First-principles data

1. Ti4CoAl3 (space group Cm): PBEsol+DMFT electronic specific heat coefficient 22.112 mJ/(mol K²)